First-principles data

DFT (r2SCAN) gives rhombohedral Na$_4$HgAs$_2$ (space group R-3m) a volume of the conventional unit cell (hexagonal axes, 21 atoms) of 590.1 Å³ and a volume per atom of 28.10 Å³.